Q: What does r²SCAN give for hexagonal Fe$_{4}$ZnGaN$_{2}$ in P$\bar{6}$m2 (remark: another spin order may be lower)?
A: The total magnetization per formula unit is 7.5 μ_B.

Task: estimate the HISS result for monoclinic Ag$_{2}$Fe$_{2}$SeTe$_{3}$ in C2 (remark: not the ground state).
Answer: total magnetization per formula unit 6.0 μ_B

Task: estimate the r2SCAN+U result for triclinic CsFe$_{2}$O$_{4}$ in P$\bar{1}$ (remark: the magnetic order is undecided).
Answer: total magnetization per formula unit 0.00 μ_B

Q: What does r2SCAN+rVV10 give for hexagonal MgSb$_{5}$ in P6$_{3}$/mcm?
A: The total magnetization per formula unit is 0.00 μ_B.

Q: What does r2SCAN+rVV10 give for rhombohedral Cs$_{2}$Ba$_{8}$Te$_{9}$ in R$\bar{3}$m?
A: The total magnetization per formula unit is 0.00 μ_B.

Task: estimate the r²SCAN result for cubic YMgAu$_{2}$ in Fm$\bar{3}$m.
Answer: total magnetization per formula unit 0.00 μ_B

Q: What does revTPSS give for orthorhombic Fe$_{5}$Si$_{3}$ in Cmmm?
A: The total magnetization per formula unit is 4.0 μ_B.

Q: What does r²SCAN give for hexagonal Cr$_{9}$C$_{7}$N$_{2}$ in P$\bar{6}$m2?
A: The total magnetization per formula unit is 0.00 μ_B.

Task: estimate the r2SCAN+rVV10 result for AgBa2GaO4 in P4/mmm.
Answer: total magnetization per formula unit 0.00 μ_B

Q: What does r²SCAN give for monoclinic Hf$_{3}$Pb$_{2}$CN in P2$_{1}$/m?
A: The total magnetization per formula unit is 0.00 μ_B.

Q: What does r2SCAN+rVV10 give for orthorhombic Ga$_{4}$SbAs$_{3}$ in Pmc2$_{1}$?
A: The total magnetization per formula unit is 0.00 μ_B.

Task: estimate the r2SCAN+U result for CsCoF3 in C2/m.
Answer: total magnetization per formula unit 0.00 μ_B